Simulation summary

MoSi2N4 in R3m, No. 160; r2SCAN+rVV10; cell volume V (hexagonal axes): 215.5 Å³; number of formula units Z: 3
SrLa2O2F4 in I4/mmm, No. 139; SevenNet-0+D3(BJ) (machine-learned potential); volume of the conventional unit cell: 268.1 Å³; number of formula units Z: 2
MoPt in Pmma; vdW-DF3-opt2; cell volume (4 atoms): 60.59 Å³; volume per atom: 15.15 Å³
CdZn2O3 in P3m1, No. 156; r2SCAN meta-GGA; volume of the conventional unit cell (12 atoms): 159.1 Å³
Y2Au2Ga in Cmmm, No. 65; HSEsol; cell volume (10 atoms): 216.2 Å³
MnZnO2 in P3m1, No. 156; rigid-ion Morse (force field); volume of the conventional unit cell: 50.81 Å³; number of atoms in the cell: 4
scheelite-type hafnium germanate; r2SCAN+rVV10; cell volume V (Z = 4): 246.2 Å³
Zn3In2N4 in P63/mmc, No. 194; r2SCAN meta-GGA; volume of the unit cell: 242.8 Å³; number of formula units Z: 2